Simulation summary

[RPBE] La3Mg7Ir4 (#12), (001) slab: adsorption energy of OH by RPBE = -1.69 eV, adsorption energy of Cl by RPBE = -2.23 eV, adsorption energy of Cl less that of OH by RPBE = -0.539 eV